DFT results

Crystal  Symmetry  Method  Result
WSi3O8  C2  PBE  volume of the unit cell 403.9 Å³; number of formula units Z 2
Ag2CuIBr2  #36  r2SCAN+rVV10  cell volume 681.4 Å³; number of formula units Z 4